First-principles data

With DFT-r2SCAN, we obtain for PbV3 [Pm-3n, #223] (lattice fixed to that of V3Pt) a lowest optical phonon at the zone centre (negative if imaginary) of 90.70 cm⁻¹.